Calculated properties

With AMSET without the carriers' screening of phonons (r2SCAN's bands fitted to HSE06's, with spin-orbit coupling), we obtain for tetragonal CdAg₂GeTe₄ [#82] (temperature: 300, bands: hse06, carriers: electrons, doping: 19) a Seebeck coefficient calculated with AMSET at 300 K and an electron concentration of 10¹⁹ cm⁻³ of -127 uV/K, a peak n-type thermoelectric power factor S²σ at 300 K from AMSET of 9.7 μW/(cm K²), an AMSET-calculated best-axis power factor (PF) at 300 K, maximized over electron concentration of 11.1 μW/(cm K²), a best-to-worst-axis S²σ ratio at 300 K from AMSET, at the electron concentration that maximizes the best-axis S²σ of 1.6 and a peak dimensionless figure of merit for electron carriers at 300 K with an assumed phonon thermal conductivity κph of 0.20.